DFT results

## Cr3B4 (Immm)
DFT-LDA results
volume of the conventional unit cell: 106.1 Å³
number of atoms in the cell: 14

## SnBiSe3 (No. 148)
rev-vdW-DF2 results
volume of the conventional unit cell (hexagonal axes): 881.6 Å³
number of formula units Z: 6

## Ca2Bi2O7 (C2/m)
SevenNet-0 (machine-learned potential) results
volume of the conventional unit cell: 402.1 Å³
number of atoms in the cell: 22

## La3Hf2ScGa6 (Cmmm)
PET-MAD-S 1.6 (machine-learned potential) results
volume of the conventional unit cell: 532.5 Å³
number of atoms in the cell: 24

## Cd2Hg2SeTe3 (P3m1)
Stillinger-Weber (force field) results
volume of the conventional unit cell: 258.7 Å³
number of formula units Z: 1

## Zr9C6As4 (C2/m)
r2SCAN meta-GGA results
volume of the conventional unit cell: 1842 Å³
number of atoms in the cell: 114
volume per atom: 16.16 Å³

## Mg2Pb2SnS5 (No. 160)
DFT-LDA results
volume of the conventional unit cell (hexagonal axes): 654.7 Å³
number of atoms in the cell: 30
volume per atom: 21.82 Å³

## titanium(II) fluoride (No. 136)
r2SCAN meta-GGA results
volume of the conventional unit cell (6 atoms): 78.54 Å³

## lithium nickel vanadate (No. 74)
r2SCAN meta-GGA results
volume of the conventional unit cell: 271.9 Å³
number of formula units Z: 4

## RuGe (P63/mmc)
DFT (PBEsol) results
volume of the conventional unit cell (Z = 2): 72.53 Å³

## PdB3P3 (No. 38)
GFN1-xTB (tight binding) results
volume of the conventional unit cell (14 atoms): 229.8 Å³
volume per atom: 16.42 Å³

## zinc pyroarsenate (No. 14)
r2SCAN meta-GGA results
volume of the conventional unit cell: 507.8 Å³
number of formula units Z: 4

## MnTaO2N (No. 9)
r2SCAN meta-GGA results
volume of the conventional unit cell: 230.4 Å³
number of formula units Z: 4

## BaRu2GeP (No. 107)
r2SCAN meta-GGA results
volume of the conventional unit cell: 205.6 Å³
number of atoms in the cell: 10

## Gd2HgO4 (No. 164)
r2SCAN meta-GGA results
volume of the conventional unit cell (Z = 1): 115.8 Å³

## Hg2CuTi-type Ti2FeGa
DFT (PBEsol) results
volume of the conventional unit cell: 215.5 Å³
number of atoms in the cell: 16

## Ba2IrScO6 (No. 225)
r2SCAN meta-GGA results
volume of the conventional unit cell (Z = 4): 544.4 Å³

## ordered Ga0.5Al0.5As (No. 156)
r2SCAN meta-GGA results
volume of the conventional unit cell (4 atoms): 91.32 Å³
volume per atom: 22.83 Å³

## Ga3AlP4 (No. 115)
DFT (PBEsol) results
volume of the conventional unit cell: 161.5 Å³
number of formula units Z: 1
volume per atom: 20.18 Å³

## KCdBr3 (No. 15)
r2SCAN+rVV10 results
volume of the conventional unit cell: 1870 Å³
number of atoms in the cell: 60

## Ti3TaSi2Ge2 (No. 47)
PET-OMAD-S (machine-learned potential) results
volume of the conventional unit cell (8 atoms): 121.7 Å³

## LiCo6In3Sb3 (No. 187)
SevenNet-0 (machine-learned potential) results
volume of the conventional unit cell (13 atoms): 208.6 Å³

## rhodium(IV) oxide (No. 205)
DFT (PBEsol) results
volume of the conventional unit cell (Z = 4): 111.5 Å³
volume per atom: 9.295 Å³

## ordered Sc0.5In0.5N (No. 12)
DFT (PBEsol) results
volume of the conventional unit cell (24 atoms): 283.8 Å³